First-principles data

At the r2SCAN level, Zr6AuSb2 (#189) shows a formation energy of -0.67 eV per atom.
According to r2SCAN+rVV10, CaAgPuCl6 (#163) has a net magnetic moment of 0.56 μB per atom.
At the r2SCAN+rVV10 shifted to the HSE06 gap level, TiS2Cl2 (#12) shows a refractive index at 589 nm (at 17° from c) of 2.50, a refractive index at 589 nm (at 40° from a) of 2.68 and a refractive index at 589 nm (along b) of 2.79.
At the r2SCAN level, Ta8W2Mo (C2/m) shows an elastic constant (C44) of 74.2 GPa, an elastic constant (C55) of 84.9 GPa, an elastic constant (C66) of 72.3 GPa, an elastic constant (C15) of -12.1 GPa, an elastic constant (C25) of -5.0 GPa and an elastic constant (C35) of 9.1 GPa.